{"formula": "TiO2 (titanium dioxide)", "sg": "Pnma", "xc": "GGA-PBEsol", "unit cell volume (Z = 4) [Å³]": 198.8}
{"formula": "rock-salt TiN", "sg": "Fm-3m", "xc": "HISS", "unit cell volume (Z = 4) [Å³]": 73.71}
{"formula": "SrP3", "sg": "C2/m", "xc": "r²SCAN", "unit cell volume (Z = 8) [Å³]": 717.1}
{"formula": "C15 ScAl2", "sg": "Fd-3m", "xc": "GGA-PBEsol", "unit cell volume (24 atoms) [Å³]": 426.5}
{"formula": "YCuC", "sg": "P42/mmc", "xc": "GGA-PBEsol", "unit cell volume [Å³]": 92.63, "number of atoms in the cell": 6}
{"formula": "Ta2Nb2CN", "sg": "P3m1", "xc": "SOGGA", "unit cell volume (Z = 1) [Å³]": 80.59, "volume per atom [Å³]": 13.43}
{"formula": "millerite (NiS)", "sg": "R3m", "xc": "r²SCAN", "unit cell volume (hexagonal axes, 18 atoms) [Å³]": 249.7}
{"formula": "Y2ZnAl", "sg": "Immm", "xc": "SevenNet-l3i5 (machine-learned potential)", "unit cell volume [Å³]": 187.2, "number of atoms in the cell": 8}
{"formula": "InGa2SbAs2", "sg": "P3m1", "xc": "GGA-PBE", "unit cell volume [Å³]": 167.2, "number of atoms in the cell": 6}
{"formula": "Sr2Ge3Se8", "sg": "C2/m", "xc": "MACE-MPA-0 (machine-learned potential)", "remark": "doubtful: it relaxed to a cell whose proportions differ from the given one's by over 8%", "unit cell volume [Å³]": 712.0, "number of formula units Z": 2}
{"formula": "Cs2AgBiI2Br4", "sg": "I4/mmm", "xc": "r²SCAN", "unit cell volume (20 atoms) [Å³]": 784.7}
{"formula": "FeAl", "sg": "P4/mmm", "xc": "r²SCAN", "unit cell volume (2 atoms) [Å³]": 25.26}
{"formula": "Sc8As3Te4Se", "sg": "R-3m", "xc": "r²SCAN", "unit cell volume (hexagonal axes, 48 atoms) [Å³]": 1101, "volume per atom [Å³]": 22.93}
{"formula": "GdLaO3", "sg": "P63/mmc", "xc": "GGA-PBEsol", "unit cell volume (10 atoms) [Å³]": 170.2}
{"formula": "In2S2Se", "sg": "Imm2", "xc": "DFT-LDA", "unit cell volume (10 atoms) [Å³]": 253.2, "volume per atom [Å³]": 25.32}
{"formula": "Zr2SnS3Se3", "sg": "P3m1", "xc": "rev-vdW-DF2", "unit cell volume [Å³]": 215.1, "number of formula units Z": 1}
{"formula": "Tl2As2HfS6", "sg": "P-3", "xc": "PW91", "unit cell volume [Å³]": 291.9, "number of formula units Z": 1}
{"formula": "Rb2AgVS4", "sg": "Fddd", "xc": "B3LYP", "unit cell volume (Z = 8) [Å³]": 2004, "volume per atom [Å³]": 31.32}
{"formula": "CdZn4Te5", "sg": "R3m", "xc": "r²SCAN", "unit cell volume (hexagonal axes) [Å³]": 895.5, "number of formula units Z": 3}
{"formula": "Ti2TaMoSi4", "sg": "Pmm2", "xc": "PET-OMat-S (machine-learned potential)", "unit cell volume [Å³]": 122.1, "number of atoms in the cell": 8}
{"formula": "CuAg", "sg": "Pmmn", "xc": "r²SCAN+SOC", "unit cell volume [Å³]": 58.23, "number of formula units Z": 2}
{"formula": "ordered Ga0.6Al0.4P0.2Sb0.8", "sg": "R3m", "xc": "GGA-PBEsol", "unit cell volume (hexagonal axes, 30 atoms) [Å³]": 812.5, "volume per atom [Å³]": 27.08}
{"formula": "MgZr3Ir2NiAl2", "sg": "Amm2", "xc": "PET-OMat-S (machine-learned potential)", "unit cell volume [Å³]": 313.8, "number of formula units Z": 2, "volume per atom [Å³]": 17.43}
{"formula": "Rb2TeCl3Br3", "sg": "R3m", "xc": "GGA-PBEsol", "unit cell volume (hexagonal axes) [Å³]": 866.4, "number of formula units Z": 3}
{"formula": "Ge2SnC2", "sg": "Imm2", "xc": "rev-vdW-DF2", "unit cell volume [Å³]": 334.1, "number of atoms in the cell": 20}
{"formula": "FeNi2ZnN", "sg": "P4/mmm", "xc": "HSE", "unit cell volume (5 atoms) [Å³]": 54.73}
{"formula": "tetragonal perovskite lead titanate", "xc": "HSE06+D3", "unit cell volume (Z = 1) [Å³]": 61.40}
{"formula": "Ti2MoPd", "sg": "P4/mmm", "xc": "r²SCAN+rVV10", "unit cell volume (Z = 1) [Å³]": 61.92}
{"formula": "CdHg2Te3", "sg": "Cmc21", "xc": "r²SCAN0", "unit cell volume [Å³]": 833.2, "number of formula units Z": 4, "volume per atom [Å³]": 34.72}
{"formula": "GdNiAl4", "sg": "Cmcm", "xc": "r²SCAN", "unit cell volume [Å³]": 412.6, "number of atoms in the cell": 24}
{"formula": "KRb2Nb3O9", "sg": "P3m1", "xc": "GGA-PBEsol", "unit cell volume [Å³]": 198.1, "number of formula units Z": 1, "volume per atom [Å³]": 13.21}
{"formula": "RbZn4As3", "sg": "P4/mmm", "xc": "DFT-LDA", "unit cell volume (8 atoms) [Å³]": 167.4}